| Formula | Symmetry | Functional | Unit cell volume [Å³] | Number of atoms in the cell | Volume per atom [Å³] |
|---|---|---|---|---|---|
| Ti6CP5 | P2/m | SevenNet-l3i5 (machine-learned potential) | 174.6 | 12 | 14.55 |
| RbCs2P | Fm-3m | r²SCAN+D3(BJ) | 618.8 | 16 | 38.68 |